With r²SCAN, we obtain for CuPtSi [Pnma, no. 62] a conventional cell volume of 172.3 Å³ and a number of formula units Z of 4.
With PW91, we obtain for Zn₂SnMg₂O₅ [R3m, no. 160] a unit-cell volume (hexagonal axes, Z = 3) of 408.0 Å³.
Calculations on Pd17Se2 [Amm2] with r²SCAN yield a volume of the unit cell of 614.8 Å³ and a number of formula units Z of 2.
With r²SCAN+rVV10, we obtain for In₂BeGeN₄ [I-4, no. 82] a unit cell volume of 191.0 Å³ and a number of atoms in the cell of 16.